With the study of a defect (r2SCAN+rVV10, against HSE06's band edges), we obtain for interstitial H in MgBe3Po2Te2 (P-4m2) a defect's formation energy in mid-gap, under the growth that favours it of 1.08 eV.